Mn2CrTi in P4/mmm; DFT-r2SCAN; wavelength (dip in reflectance) 470 nm; reflectance (dip in reflectance) 39 %
KAlP4O12 in C2/m, at 600 K; DFT-r2SCAN; lattice thermal conductivity within one 100 nm grain (b) 1.1 W/(m K)
Ba2AlPaS6 in Fm-3m; r²SCAN+rVV10; formation energy -2.0 eV/atom
Ni2SrF8 in C2; r²SCAN+U; magnetisation 0.17 T
Al2GeTe in I-42d; DFT-HSE06; computed band gap 1.6 eV
RhZrGe in P-62m; DFT-r2SCAN; quadrupole coupling size (Ge) 15.5 MHz; highest NQR line (Ge) 2.49 MHz
TaRuRhGe in I-4m2; DFT-r2SCAN; field gradient Vzz (Ta) -13.7 ×10²¹ V/m²; field gradient's asymmetry (Ta) 0.00; quadrupole coupling size (Ta) 1051 MHz; highest NQR line (Ta) 225 MHz; field gradient Vzz (Ru) -1.81 ×10²¹ V/m²; field gradient's asymmetry (Ru) 0.00
Sn2MnO6 in Pbcn, temperature: 300; r²SCAN+U (remark: without scattering by spins); lattice thermal conductivity in its best direction at 300 K by the Boltzmann equation in r2SCAN+U 18.96 W/(m K); mean lattice thermal conductivity with one isotope of each element at 300 K by the Boltzmann equation in r2SCAN+U 17.53 W/(m K); lattice thermal conductivity along a at 300 K by the Boltzmann equation in r2SCAN+U 15.29 W/(m K); lattice thermal conductivity along b at 300 K by the Boltzmann equation in r2SCAN+U 16.72 W/(m K); lattice thermal conductivity along c at 300 K by the Boltzmann equation in r2SCAN+U 18.96 W/(m K)
SnSi7 in Pmm2; HSE12; computed smallest direct gap 1.154 eV
NiLa3Sr in Pm-3m; DFT-r2SCAN; unscreened plasma energy of free electrons 3.24 eV; lowest plasmon 9.48 eV; plasmonic quality −ε1/ε2 at 633 nm 0.38; sunlight absorbed by an opaque piece 40 %; daylight through a 10 nm film 32 %; mean interband ε2 from 800 to 2500 nm 33
tetragonal BaCu2O2 (001)/double perovskite Ca3WO6 (001) interface; r²SCAN+rVV10; work of separation 2.10 J/m²; shortest distance across 1.91 Å; interface dipole -1.19 eV
Ir2LaB2N in I4/mmm; optB88-vdW; volume 13 Å³/atom
Nb3TaLi4O12 in R3, at 300 K; DFT-r2SCAN; frequency below which heat is carried (50%) 78 cm-1; frequency below which heat is carried (90%) 190 cm-1
Sc2Pt3AuSi4 in P-4m2; DFT-r2SCAN; states at Fermi level with spin-orbit coupling 0.37 per eV per atom
W5Ti2C3N4 in P3m1, P-for-N substitution (site 2 of 4), 25% P; GAM; density of states within about 0.4 eV of the Fermi level 0.375 states/eV per atom
amorphous Si20.6Zn14.8B3.5O61.2; DFT-r2SCAN (remark: a learned potential made the glass); static dielectric constant 6.218
ZrMnSe3 in P2_1/m, at 300 K; r²SCAN+rVV10; lattice thermal conductivity (a) 1.2 W/(m K); lattice thermal conductivity (b) 2.4 W/(m K); lattice thermal conductivity (c) 1.6 W/(m K)
Zr2SiP3 in P-4m2; DFT-r2SCAN; mean Bader basin volume (Zr) 12.8 Å³; mean Bader basin volume (Si) 15.4 Å³; mean Bader basin volume (P) 20.2 Å³
HgZn7S7Te in Pm; MACE-MPA-0 (machine-learned potential); bulk modulus 61 GPa
HfSc2MnSe6 in Fdd2; r²SCAN+rVV10; formation energy -1.6 eV/atom
GaCuPdIr(110) slab in F-43m, 8.4 Å film; r²SCAN+SOC (remark: doubtful: it includes the strain energy of another functional's geometry); surface energy 1.8 J/m2
orthorhombic SiS2 (100)/rhombohedral MoS2 (0001) interface; r²SCAN+rVV10; work of separation 0.15 J/m²; shortest distance across 3.47 Å; interface dipole -0.13 eV
PbBi2Te4/Bi2Se3 bilayer; r²SCAN+rVV10 with HSE06 band edges; electron barrier from the lower sheet into the upper 0.379 eV
Cu4BaP2 in Cmmm; DFT-HSE06; formation energy -0.5 eV/atom
Bi3RhMn in Cmmm; DFT-r2SCAN; shear modulus 10 GPa; Young's modulus 28 GPa
Sc2HfN3 in Immm; DFT-r2SCAN; volume 11 Å³/atom
Ga3Co7 in C2/m; DFT-r2SCAN; elastic constant (C46) -27.1 GPa
AlGaZn2La in Imm2; AM05 (remark: doubtful: it includes the strain energy of another functional's geometry); formation energy -0.5 eV/atom
NbTa4 in I4/m; DFT-r2SCAN; volume 18 Å³/atom
Co3La2SrO9 in C2/c; r²SCAN+U; elastic constant (C44) 69.3 GPa; elastic constant (C55) 71.0 GPa; elastic constant (C66) 76.2 GPa; elastic constant (C15) -0.3 GPa; elastic constant (C25) -20.5 GPa; elastic constant (C35) 5.6 GPa
Ca3MgO4 in P-43m; GAM; volume 17 Å³/atom
ZrZnBi2O6 in R3, Al-for-Zn substitution; DFT-HSE06; transition level above valence band (+1/-1) 3.40 eV; transition level below conduction band (+1/-1) 0.86 eV